According to r2SCAN+rVV10, trigonal BiI3 (P-31m) has an E_hull of 0.0 meV/atom, a cohesive energy of 2.24 eV per atom, a crystal density of 5.69 g/cm3 and a SOC-corrected formation energy of -0.430 eV per atom. Experiment gives BiI3 (AsI3 type, R-3) a formation enthalpy of -36 kcal/mol (298 K). Experiment gives BiI3 (R-3) a cohesive energy of 1.62 eV per atom (heats of formation) and a density of 5.7 g/cm³ (293 K).

At the r2SCAN+U level, VSb3(PO4)6 (R3) shows an E_hull of 0.0 meV/atom, a crystal density of 3.68 g/cm3 and a SOC-corrected formation energy of -2.219 eV per atom.